Mn2GeBr6 [C2/m] was studied in vdW-DF-C09, where its conventional cell volume (Z = 2) equals 484.1 Å³.
MgAuIn [F-43m, cubic] was studied in r2SCAN, where its conventional cell volume (Z = 4) equals 268.2 Å³.
CaMgAu [Pnma] was studied in r2SCAN, where its volume of the unit cell equals 282.1 Å³ and its number of formula units Z equals 4.
BaPd2Cu3 [P6/mmm] was studied in LDA, where its unit cell volume equals 99.46 Å³ and its number of formula units Z equals 1.
TiPtS<sub>2</sub>Se<sub>2</sub> [C2/m, monoclinic] was studied in r2SCAN+rVV10, where its conventional cell volume equals 253.3 Å³, its number of formula units Z equals 2 and its volume per atom equals 21.11 Å³.
Within PET-OMat-S (machine-learned potential), Zr<sub>2</sub>VC [P6<sub>3</sub>/mmc, hexagonal] is found to have a unit cell volume of 130.3 Å³, a number of atoms in the cell of 8 and a volume per atom of 16.29 Å³.
Hf<sub>3</sub>AlC [Cmcm, orthorhombic] was studied in PET-OMAD-S (machine-learned potential), where its conventional cell volume (Z = 4) equals 340.8 Å³.
VFeAs2 [Pbcn, orthorhombic] was studied in r2SCAN, where its cell volume V equals 242.4 Å³ and its number of atoms in the cell equals 16.
Within r2SCAN, NiGa4 [I4/mmm] is found to have a unit-cell volume of 166.5 Å³ and a number of formula units Z of 2.
Within PET-OMAD-S (machine-learned potential), LiMgPtSn [F-43m, cubic] is found to have a unit-cell volume (Z = 4) of 263.8 Å³.
InAlP<sub>2</sub> [I-42d, tetragonal] was studied in r2SCAN, where its conventional cell volume equals 366.9 Å³ and its number of formula units Z equals 4.
Within PET-MAD-S 1.6 (machine-learned potential), Ag<sub>2</sub>Ga<sub>2</sub>SeS<sub>3</sub> [C2, monoclinic] is found to have a unit cell volume of 356.9 Å³ and a number of atoms in the cell of 16.
La<sub>2</sub>Ni<sub>2</sub>Sn [P4/mbm, tetragonal] was studied in PBEsol, where its unit cell volume equals 215.0 Å³ and its number of atoms in the cell equals 10.
AuCuSn<sub>2</sub> [R-3, rhombohedral] was studied in PET-MAD-S 1.6 (machine-learned potential), where its unit cell volume (hexagonal axes) equals 751.5 Å³ and its number of formula units Z equals 9.
SrCl<sub>2</sub> [Pnnm, orthorhombic] was studied in PET-OMAD-S (machine-learned potential), where its cell volume equals 195.0 Å³, its number of formula units Z equals 2 and its volume per atom equals 32.50 Å³.
Sr<sub>2</sub>PtGe [Cmcm, orthorhombic] was studied in r2SCAN+rVV10, where its unit cell volume equals 399.0 Å³ and its number of formula units Z equals 4.